DFT results

According to r2SCAN+rVV10, Rb4GeWSe6 (P1) has an energy above the ground-state hull of 76 meV atom⁻¹, an E_coh of 3.64 eV atom⁻¹, a ρ of 4.38 g cm⁻³ and a formation energy with SOC of -0.967 eV atom⁻¹.

According to r2SCAN, CsAu(N3)4 (C2/c) has a ΔEf of 0.49 eV atom⁻¹.

At the r2SCAN level, orthorhombic platinum monogermanide shows a plasma frequency along the a axis of 4.4 eV, a ħω_p,b of 5.0 eV and a Drude plasma energy ħω_p in the c direction of 4.3 eV.

According to HSE06, S in place of Si at the interface of CoSi2(111) on Si(111), type A (1.95×10¹⁴ per cm²) (remark: a nearly equal site gives another shift; a lone dopant may differ; an idealized interface; the same calculation in r2SCAN failed its lab check) has an n-type SBH of 0.57 eV and a valence-band Schottky barrier of 0.59 eV.

According to r2SCAN, VCoAs (P-62m) has an average Bader volume per V atom of 10.3 Å³, an average Bader volume per Co atom of 11.6 Å³ and an average Bader volume per As atom of 16.9 Å³.

According to PBEsol, a Mg3PdZn(110) slab (C2/m) (slab thickness = 8.7 Å) (remark: doubtful) has a density of states within about 0.2 eV of the Fermi energy of 0.423 states/eV per atom.

According to r2SCAN, Ba3NF3 (P21/m) has a shear modulus of 20.6 GPa, a Young's modulus (Y) of 54.0 GPa, a Poisson ratio of 0.31, a ρ of 5.02 g cm⁻³, a B of 46.4 GPa and a universal elastic anisotropy index of 0.44.

According to r2SCAN, AgMgF3 (Pnma) has a √⟨u_a²⟩ of Ag at 298 K of 0.126 Å, an rms displacement u_rms of Ag along [010] at T = 298 K of 0.121 Å, a u_rms of Ag along c at 298 K of 0.110 Å, a √⟨u_a²⟩ of Mg at 298 K of 0.082 Å, an rms displacement u_rms of Mg along [010] at T = 298 K of 0.081 Å and a u_rms of Mg along c at 298 K of 0.081 Å.

According to isotropic Eliashberg theory in r2SCAN, TiVC2 (I41/amd) (spin-orbit: if heavy) has a Tc (iso. Eliashberg, r2SCAN, incl. any SOC correction) of 4.2 K.

At the r2SCAN+U level, nickel sulfate (Pnma) shows a ΔE to next VB (same spin) of 0.00 eV.

At the LDA level, beta-NiMn (+1.5% axial strain in the [001] direction) shows a total magnetic moment per atom of 2.13 Bohr magnetons per atom.

According to HSE06, RuGe2 (C2/m) (+0.5% axial strain in the [100] direction) (remark: doubtful) has a computed bandgap energy of 0.29 eV.

At the r2SCAN with HSE06 band edges level, an oxygen-site vacancy (V_{O}) in Y2Mo4O15 (P21/c) (4e (0.28, 0.65, 0.08)) (remark: further charges may be stable) shows a no. of unpaired electrons for defect charge +2 of 0.00 and a no. of unpaired electrons for defect charge +1 of 1.

According to r2SCAN+rVV10, ZrSe2S (P21/m) has a computed Eg^dir of 0.89 eV.

At the r2SCAN+D3(BJ) level, MgZn8 (I4/mmm) shows a mean atomic volume of 14.5 Å^3/atom.

At the r2SCAN level, NaSrLaBr6 (P3) shows a computed bandgap energy of 3.64 eV.

According to HSE06, CsPbIrH6 (P3m1) (lattice parameters set to RbPbIrH6 values) has a computed minimum direct band gap of 3.295 eV.

At the LDA level, MgTl2O2 (R-3m) shows a mean atomic volume of 15.8 Å^3/atom.

At the r2SCAN level, Hf2ZrPt (P4/mmm) shows a CIE 1976 lightness of 83, a color coordinate a* of 0.00, a CIELAB b* of 7 and a metric chroma C*ab of 7.

According to r2SCAN+rVV10, Fm-3m Co(111) on R-3m Bi2Te2Se(0001) has a minimum atom–atom distance between film and substrate of 2.65 Å.

According to r2SCAN shifted to the HSE06 gap, CaMgB12 (P4/mmm) has a long-wavelength refractive index of 2.81, a high-frequency dielectric constant of 7.89, a refractive index at 589 nm of 3.06, a long-wavelength birefringence of 0.001, a Δn at 589 nm of 0.000 and a direct absorption onset at α = 1 μm⁻¹ of 2.53 eV.

According to r2SCAN+SOC, PbHg2ZnTe4 (P3m1) has a ΔEf of -0.27 eV atom⁻¹.

According to HSE06, YScAu4 (C2/m) has a frequency of the lowest Γ-point optical mode (negative values denote imaginary frequencies) of 65.29 cm^-1.

According to r2SCAN+rVV10, Rb2Y2PaSe6 (C2/m) has a total magnetic moment per atom of 0.09 Bohr magnetons per atom.

At the r2SCAN with HSE06 band edges level, N on O's site in ZrOS (P213) (in the growth that favours it most) shows a formation energy at the VBM for charge state +1 of 1.92 eV, a formation energy at the VBM for charge state 0 of 1.82 eV and a formation energy at the VBM for charge state -1 of 2.62 eV.

At the HSE06 with spin–orbit coupling level, mobile holes (h⁺) in FeB-type hafnium monosilicide shows a Seebeck coefficient at 900 K and a carrier concentration of 1e+18 cm⁻³ of -32 μV/K, a Seebeck coefficient at 900 K and a carrier concentration of 1e+19 cm⁻³ of -32 μV/K, a Seebeck coefficient at 900 K and a carrier concentration of 1e+20 cm⁻³ of -28 μV/K and a Seebeck coefficient at 900 K and a carrier concentration of 1e+21 cm⁻³ of 16 μV/K.

At the HSE06 level, elpasolite Cs2NaInF6 shows a high-frequency dielectric constant of 2.21, an index of refraction of 1.49, a birefringence δ of 0.000, a below-bandgap Fresnel reflectance of 0.038 and an electronic polarizability of 12.1 Å³ per formula unit.

According to r2SCAN, Fe3Ni8 (Cmmm) has a computed bandgap energy of 0.00 eV.

According to r2SCAN, SrCaIr2Si2 (P4mm) has a worst-axis resistivity scaling figure of merit ρ0 × λ of 21.7 ×10⁻¹⁶ Ω m².

At the HSE06 level, an arsenic-for-germanium substitution (As_{Ge}) in Ti2Co3Ge (P63/mmc) (substituted fraction x = 1/6) (remark: doubtful: it includes the strain energy of another functional's geometry) shows a substitution energy of -0.60 eV.

According to PBEsol, Ag2Ga2S3Te (C2) (-1.5% biaxial strain in the (010) plane) has a frequency of the lowest Γ-point optical mode (negative values denote imaginary frequencies) of 22.15 cm^-1.

At the r2SCAN shifted to the HSE06 gap with spin–orbit coupling level, NaPb2SbBr8 (P2/m) shows a computed onset–gap separation (E_onset − E_gap) of 0.48 eV, a direct absorption onset at α = 10 μm⁻¹ of 2.71 eV, a coefficient of direct absorption for 589 nm light of 0.00 per μm and an ideal solar cell efficiency η (thickness L = 0.5 μm, direct absorption) of 7.2 %.